| formula | symmetry | method | RPBE adsorption energy of CO [eV] |
|---|---|---|---|
| ScHf5N6 (131) surface | C2/m | RPBE | -0.71 |